DFT results

Within r²SCAN, wolframite-type GaTaO4 (P2/c) is found to have a total magnetic moment per formula unit of 0.00 μB. Within r²SCAN, IrCaBaH5 (P4/nmm, no. 129) is found to have a total magnetic moment per formula unit of 0.00 μB. Ac3N2 (Fddd) was studied in r2SCAN+D4, where its total magnetic moment per formula unit equals 0.79 μB. Within r²SCAN, TaHf2RbN4 (P-6m2, no. 187) is found to have a total magnetic moment per formula unit of 0.00 μB. Within r²SCAN, Ba2SrWO6 (I4/m) is found to have a total magnetic moment per formula unit of 0.00 μB. Within r2SCAN+rVV10, calcium magnesium oxide (R-3m, no. 166) is found to have a total magnetic moment per formula unit of 0.00 μB. Within r2SCANh, Li3LaAs2 (P-3m1) is found to have a total magnetic moment per formula unit of 0.00 μB. Within mBEEF, GaNi2Pt (P4/mmm, no. 123) is found to have a total magnetic moment per formula unit of 1.04 μB. Within r²SCAN, LaBa2C10O3 (Pmmn, no. 59) is found to have a total magnetic moment per formula unit of 0.00 μB. β-krypton difluoride was studied in r2SCAN+rVV10, where its total magnetic moment per formula unit equals 0.00 μB. Within r²SCAN, ScBaKGe2O7 (Cc, no. 9) is found to have a total magnetic moment per formula unit of 0.00 μB. CaMn2Fe14O24 (Cm) was studied in r2SCAN+U, where its total magnetic moment per formula unit equals 40.00 μB. GdAgRb2Cl6 (Fm-3m, no. 225) was studied in r2SCAN+rVV10, where its total magnetic moment per formula unit equals 7.0 μB. Within r²SCAN, La5Pb3Se (P63/mcm) is found to have a total magnetic moment per formula unit of 1.0 μB. Within r²SCAN, Pd3As (I-4, no. 82) is found to have a total magnetic moment per formula unit of 0.00 μB. Within r²SCAN, Y3VB7 (Cmcm) is found to have a total magnetic moment per formula unit of 0.24 μB. Within r2SCAN-L, Fe3DyB2 (P6/mmm, no. 191) (remark: doubtful: a reported test of magnetic order or of stability may not show what is said of it; another spin order may be lower) is found to have a total magnetic moment per formula unit of 8.03 μB. Within r2SCAN+U, VTi2O5 (C2/c, no. 15) is found to have a total magnetic moment per formula unit of 0.00 μB. Within LAK, MnCoPd2 (Pmmm) (remark: another spin order may be lower) is found to have a total magnetic moment per formula unit of 6.67 μB. VKTe2 (R3m, no. 160) was studied in vdW-DF2 (remark: another spin order may be lower), where its total magnetic moment per formula unit equals 2.01 μB. Within r²SCAN, NiCuZn (P2/m) is found to have a total magnetic moment per formula unit of 0.00 μB. PbVO2 (R-3m, no. 166) was studied in HISS (remark: another spin order may be lower), where its total magnetic moment per formula unit equals 1.98 μB. Within r²SCAN, Ni3Pt5 (P-1) (remark: the magnetic order is undecided) is found to have a total magnetic moment per formula unit of 0.00 μB. Within r²SCAN, BaCr2As2 (I4/mmm) is found to have a total magnetic moment per formula unit of 0.00 μB.